DFT results

According to r2SCAN meta-GGA, Ba3SrMg8 (P3m1) has an imaginary part of the dielectric constant due to interband transitions at 3 eV of 6.4 and an imaginary part of the dielectric constant due to interband transitions at 5 eV of 1.8.